Simulation summary

| Formula | Space group | System | Method | Remark | Result |
|---|---|---|---|---|---|
| Mg8CuZn4 | I4/m | - | r2SCAN | - | g(EF) 0.33 per eV per atom |
| Cs1 H3 Li2 O3 | P2_1/m, no. 11 | - | r2SCAN | - | 46 component of the elastic stiffness tensor in Voigt notation 3.3 GPa |
| Ni3Pt/amorphous SiO2 interface | - | - | r2SCAN | a learned potential made the glass | effective work function (EWF) 4.515 eV; work function of the separated electrode 4.736 eV; unrelaxed W_sep 0.681 J m⁻² |
| AgInS2(110)/CdSiAs2(110) junction | - | - | r2SCAN+rVV10 | - | work of separation per unit interface area 1.36 J m⁻²; closest approach of atoms across the junction 2.19 Å; interface dipole 0.28 eV |
| skutterudite CoAs3 | Im-3, no. 204 | electron self-trapping | r2SCAN | no self-trapped carrier was found | energy gain of the trapped state over the delocalized state 0.00 eV |
| Cu1 Rh5 Se8 | F-43m, no. 216 | - | r2SCAN | - | distance between the nearest copper and selenium atoms 2.39 Å; distance between the nearest rhodium and selenium atoms 2.39 Å |
| Ni2 Ru1 Sc3 | P4/mmm, no. 123 | - | r2SCAN | - | 11 component of the elastic stiffness tensor in Voigt notation 214 GPa; 12 component of the elastic stiffness tensor in Voigt notation 82.2 GPa; 13 component of the elastic stiffness tensor in Voigt notation 89.4 GPa; 33 component of the elastic stiffness tensor in Voigt notation 189 GPa; 44 component of the elastic stiffness tensor in Voigt notation 52.0 GPa; 66 component of the elastic stiffness tensor in Voigt notation 55.3 GPa |
| BaV(AsO4)2 | C2/m | - | r2SCAN+U | - | 44 component of the elastic stiffness tensor in Voigt notation 43.0 GPa; 55 component of the elastic stiffness tensor in Voigt notation 39.2 GPa; 66 component of the elastic stiffness tensor in Voigt notation 44.5 GPa; 15 component of the elastic stiffness tensor in Voigt notation -18.6 GPa; 25 component of the elastic stiffness tensor in Voigt notation -12.5 GPa; 35 component of the elastic stiffness tensor in Voigt notation -12.1 GPa |